Calculated properties

Within r2SCAN+rVV10, non-crystalline zinc indium oxide (In/(Zn+In) = 0.21) (remark: a learned potential made the glass; this method failed its lab check; its conductivities tend to be low) is found to have a Allen-Feldman thermal conductivity at 300 K of 0.793 W/(m K) and a thermal diffusivity at 300 K of 0.294 mm²/s.
non-crystalline SiCNH (atomic ratio Si:C:N:H = 47:9:25:19, ρ = 2.020 g/cm³) was studied in r2SCAN+rVV10 (remark: a learned potential made the glass; this method failed its lab check; its conductivities tend to be low), where its Allen-Feldman thermal conductivity at 300 K equals 0.644 W/(m K) and its thermal diffusivity at 300 K equals 0.404 mm²/s.
Within r2SCAN+rVV10, non-crystalline SiH (atomic ratio Si:H = 78:22, ρ = 2.140 g/cm³) (remark: a learned potential made the glass; this method failed its lab check; its conductivities tend to be low) is found to have a Allen-Feldman thermal conductivity at 300 K of 0.595 W/(m K) and a thermal diffusivity at 300 K of 0.350 mm²/s.
amorphous Si20Ge14Se50S16 was studied in r2SCAN+rVV10 (remark: a learned potential made the glass; this method failed its lab check; its conductivities tend to be low), where its Allen-Feldman thermal conductivity at 300 K equals 0.150 W/(m K) and its thermal diffusivity at 300 K equals 0.125 mm²/s.
Within r2SCAN+rVV10, non-crystalline Sn<sub>0.66</sub>W<sub>0.18</sub>Ge<sub>0.16</sub>O<sub>2.18</sub> (remark: a learned potential made the glass; this method failed its lab check; its conductivities tend to be low) is found to have a Allen-Feldman thermal conductivity at 300 K of 0.601 W/(m K) and a thermal diffusivity at 300 K of 0.273 mm²/s.
non-crystalline Zn<sub>0.36</sub>Mg<sub>0.27</sub>Sn<sub>0.22</sub>In<sub>0.15</sub>O<sub>1.29</sub> was studied in r2SCAN+rVV10 (remark: a learned potential made the glass; this method failed its lab check; its conductivities tend to be low), where its Allen-Feldman thermal conductivity at 300 K equals 0.824 W/(m K) and its thermal diffusivity at 300 K equals 0.313 mm²/s.
Within r2SCAN+rVV10, amorphous Al61Mg17P14Si8 oxide (remark: a learned potential made the glass; this method failed its lab check; its conductivities tend to be low) is found to have a Allen-Feldman thermal conductivity at 300 K of 1.22 W/(m K) and a thermal diffusivity at 300 K of 0.523 mm²/s.
non-crystalline Zn<sub>0.62</sub>In<sub>0.2</sub>Ga<sub>0.13</sub>Sn<sub>0.05</sub>O<sub>1.22</sub> was studied in r2SCAN+rVV10 (remark: a learned potential made the glass; this method failed its lab check; its conductivities tend to be low), where its Allen-Feldman thermal conductivity at 300 K equals 0.780 W/(m K) and its thermal diffusivity at 300 K equals 0.294 mm²/s.